Calculated properties

| Crystal | Symmetry | Theory | Result |
|---|---|---|---|
| Cs₃CoF₅ | P4̄3m | r2SCAN meta-GGA | unit cell volume 227.2 Å³; number of formula units Z 1 |
| MnPd₅Al₂ | I4/mmm | r2SCAN meta-GGA | conventional cell volume (Z = 2) 232.5 Å³ |
| Cs₂Na₃LiF₆ | C2 | SevenNet-l3i5 (machine-learned potential) | volume of the unit cell 416.4 Å³; number of atoms in the cell 24 |
| α-Co₂P₂O₇ | - | r2SCAN+U | unit cell volume (44 atoms) 487.1 Å³ |
| HfNb₃ | Fm3̄m | TPSS | unit cell volume 299.0 Å³; number of atoms in the cell 16 |
| ordered In₀.₇₅Ga₀.₂₅N | C2/m | DFT (PBEsol) | unit cell volume 378.5 Å³; number of atoms in the cell 32 |
| Co₂PdNi₆ | C2/m | EAM (force field) | unit-cell volume (18 atoms) 206.1 Å³ |
| MgPbPAs | I2₁2₁2₁ | DFT-LDA | volume of the unit cell (Z = 4) 424.2 Å³ |
| NdH(BH4)2 | Cm | r2SCAN meta-GGA | unit cell volume (Z = 2) 252.0 Å³ |
| Mo7W | Im-3m | EAM (force field) | unit cell volume 251.0 Å³; number of formula units Z 2 |
| AgGaOS | R3m | DFT (PBEsol) | cell volume V (hexagonal axes) 169.3 Å³; number of atoms in the cell 12 |
| Hf₆C | P3̄1m | r2SCAN meta-GGA | unit cell volume 141.1 Å³; number of formula units Z 1 |
| Hf₅Si₃ | P6₃/mcm | mBEEF | unit cell volume 286.3 Å³; number of formula units Z 2; volume per atom 17.89 Å³ |
| AgAs₂ | C2/c | r2SCAN meta-GGA | conventional cell volume 261.7 Å³; number of atoms in the cell 12 |
| ordered Mg₀.₅Hg₀.₅Te | I4̄2d | HSE06 hybrid DFT | unit cell volume (16 atoms) 552.1 Å³ |
| VAu7 | Fm-3m | r2SCAN meta-GGA | unit cell volume (Z = 4) 555.5 Å³ |